r2SCAN meta-GGA gives orthorhombic Mg3B2N4 in Ibam a crystal density of 1.92 g/cm³, an energy above the convex hull of competing phases of 45 meV/atom and a cohesive energy (E_coh) of 5.16 eV per atom.